Simulation summary

Formula; Space group; Method; Result
orthorhombic ZrSi₂; Cmcm; optB86b-vdW; conventional cell volume (12 atoms) 200.4 Å³
rhombohedral BaTiO₃; R3m; AM05; conventional cell volume (hexagonal axes, 15 atoms) 195.0 Å³